Calculated properties

Calculations on AgHg2AlTe4 [I-42m] (temperature: 300, bands: hse06, carriers: electrons, doping: 19) with r2SCAN's bands fitted to HSE06's (without spin-orbit coupling) yield an electronic gap of the bands employed (HSE06 hybrid functional) of 0.92 eV.